{"compound": "CoMgSb", "space_group": "F-43m", "method": "HISS", "unit cell volume [Å³]": 210.5, "number of formula units Z": 4}
{"compound": "CaHg4F12", "space_group": "I4/mmm", "method": "DFT (r2SCAN)", "cell volume V (Z = 2) [Å³]": 611.7, "volume per atom [Å³]": 17.99}